DFT results

With revPBE, we obtain for cubic Ba$_{2}$ZrFeO$_{6}$ in Fm$\bar{3}$m, No. 225 (remark: other calculations of this phase find no net moment) a total magnetic moment of 3.83 μB per formula unit.

With r²SCAN, we obtain for trigonal Ca$_{7}$ScTa$_{32}$O$_{88}$ in P312, No. 149 (remark: the magnetic order is undecided) a total magnetic moment of 0.79 μB per formula unit.

With r²SCAN, we obtain for hexagonal W$_{10}$Ge$_{2}$C$_{9}$ in P$\bar{6}$m2, No. 187 a total magnetic moment of 0.00 μB per formula unit.

Calculations on tetragonal SrVCoP$_{2}$ in I$\bar{4}$m2, No. 119 with WC (remark: other calculations of this phase find no net moment) yield a total magnetic moment of 0.63 μB per formula unit.

Calculations on orthorhombic Sc$_{4}$AsTe$_{3}$ in Cmmm, No. 65 with r²SCAN yield a total magnetic moment of 0.00 μB per formula unit.

Calculations on AgTiRuO6 in Cmmm with r²SCAN yield a total magnetic moment of 0.00 μB per formula unit.

With PBEsol, we obtain for orthorhombic Ba$_{16}$NiZn$_{2}$Si$_{29}$ in Pmm2, No. 25 a total magnetic moment of 0.00 μB per formula unit.

Calculations on hexagonal TbMg$_{2}$ in P6/mmm, No. 191 with PBE (remark: 4f moments left out) yield a total magnetic moment of 0.00 μB per formula unit.

Calculations on monoclinic CsMoO$_{3}$ in P2$_{1}$/m, No. 11 with PBEsol+SOC (remark: another spin order may be lower) yield a total magnetic moment of 1.00 μB per formula unit.

Calculations on trigonal VSn$_{3}$S$_{7}$Te in P3m1, No. 156 with rev-vdW-DF2 (remark: another spin order may be lower) yield a total magnetic moment of 1.08 μB per formula unit.

With HSEsol, we obtain for rhombohedral La$_{2}$NiHfO$_{6}$ in R$\bar{3}$, No. 148 (remark: not the ground state) a total magnetic moment of 2.0 μB per formula unit.

With vdW-DF2, we obtain for CaRhPtO6 in P312 (remark: another spin order may be lower) a total magnetic moment of 2.97 μB per formula unit.

Calculations on EuIr2 in Fd-3m with r²SCAN yield a total magnetic moment of 6.17 μB per formula unit.

With r²SCAN, we obtain for orthorhombic LaCoGe$_{2}$ in Cmcm, No. 63 (remark: the magnetic order is undecided) a total magnetic moment of 0.85 μB per formula unit.

With r2SCAN+U, we obtain for CrVMoO6 in P42nm a total magnetic moment of 5.00 μB per formula unit.

Calculations on rhombohedral RbK2UF6 in R3, no. 146 with r2SCAN+U yield a total magnetic moment of 3.0 μB per formula unit.

With PBE+U, we obtain for Cs2Mn2ZnO4 in C2/c a total magnetic moment of 0.00 μB per formula unit.

Calculations on monoclinic Na$_{2}$Cr$_{2}$TiSe$_{6}$ in C2/m, No. 12 with r²SCAN yield a total magnetic moment of 6.00 μB per formula unit.

Calculations on trigonal Ir2CuB2 in P-3m1, no. 164 with r²SCAN yield a total magnetic moment of 0.00 μB per formula unit.

Calculations on tetragonal EuOs$_{2}$P$_{2}$ in I4/mmm, No. 139 with r²SCAN yield a total magnetic moment of 6.82 μB per formula unit.

Calculations on monoclinic AgS$_{2}$O$_{6}$F$_{2}$ in P2$_{1}$/c, No. 14 with r²SCAN yield a total magnetic moment of 1.00 μB per formula unit.

With PBEsol, we obtain for monoclinic KCu$_{6}$As$_{3}$ in Cm, No. 8 a total magnetic moment of 0.00 μB per formula unit.

With r2SCANh, we obtain for orthorhombic Cu$_{9}$Al$_{27}$As$_{17}$NSe$_{18}$ in Pmm2, No. 25 a total magnetic moment of 0.00 μB per formula unit.

Calculations on monoclinic LiPa$_{3}$O$_{8}$ in C2, No. 5 with r²SCAN yield a total magnetic moment of 0.00 μB per formula unit.

Calculations on hexagonal Ag$_{13}$Ta$_{12}$N$_{11}$ in P$\bar{6}$m2, No. 187 with r²SCAN yield a total magnetic moment of 0.00 μB per formula unit.

Calculations on Ag4TeSe2 in P1 with r²SCAN yield a total magnetic moment of 0.00 μB per formula unit.

Calculations on orthorhombic ScHf$_{5}$Co$_{6}$ in Cmmm, No. 65 with r²SCAN yield a total magnetic moment of 5.09 μB per formula unit.

With r²SCAN, we obtain for hexagonal CsInC$_{4}$ in P6/mmm, No. 191 a total magnetic moment of 0.00 μB per formula unit.

With PBEsol, we obtain for trigonal PbB$_{2}$O$_{3}$F$_{2}$ in P31m, No. 157 a total magnetic moment of 0.00 μB per formula unit.

With r²SCAN, we obtain for tetragonal Li$_{6}$PbSi in P4/mmm, No. 123 a total magnetic moment of 0.00 μB per formula unit.

Calculations on CaTi4O9 in P4/n with HSE06 yield a total magnetic moment of 0.00 μB per formula unit.

With r2SCAN+rVV10, we obtain for tetragonal RbIn$_{4}$ in I4/mmm, No. 139 a total magnetic moment of 0.00 μB per formula unit.